Computed values

We ran PET-OMat-S (machine-learned potential) on Lu2S3 [Fddd] and found that its volume of the conventional unit cell is 1940 Å³ and its number of formula units Z is 16.

When Ca2Ag5 [Ibam] is calculated with r²SCAN, the unit cell volume (28 atoms) is 607.9 Å³.

When RbSn2PCl6 [P4/mmm] is calculated with PET-OMAD-S (machine-learned potential), the unit cell volume is 299.7 Å³ and the number of atoms in the cell is 10.

When NiPS3 [C2/m] is calculated with rVV10, the unit-cell volume (20 atoms) is 377.0 Å³ and the volume per atom is 18.85 Å³.

When Zn2SeTe [R3m] is calculated with GGA-PBE, the cell volume V (hexagonal axes) is 318.4 Å³ and the number of formula units Z is 3.

We ran SCAN on zinc-blende MgSe and found that its volume of the conventional unit cell (8 atoms) is 208.1 Å³.

We ran r²SCAN on Hf2Ti3Fe2 [C2/m] and found that its volume of the conventional unit cell (14 atoms) is 232.8 Å³.

When MgZnSe2 [P3m1] is calculated with PET-MAD-S 1.6 (machine-learned potential), the cell volume V (4 atoms) is 98.18 Å³.

When TaMn [Pm-3m] is calculated with vdW-DF, the unit cell volume is 29.49 Å³ and the number of formula units Z is 1.

When Cu6Zn3Ga [P21/m] is calculated with r²SCAN, the cell volume V is 247.0 Å³ and the number of formula units Z is 2.

We ran DFT-LDA on HfTi3N2 [Imma] and found that its unit-cell volume is 301.2 Å³, its number of formula units Z is 4 and its volume per atom is 12.55 Å³.

We ran MACE-MPA-0 (machine-learned potential) on Ti3W3Ir2 [Pmm2] and found that its conventional cell volume (Z = 1) is 122.8 Å³ and its volume per atom is 15.35 Å³.